formula, symmetry, functional, unit cell volume (hexagonal axes) [Å³], number of atoms in the cell, volume per atom [Å³]
Zn2SnSiO6, "R3, no. 146", DFT-PBEsol, 294.9, 30, 9.831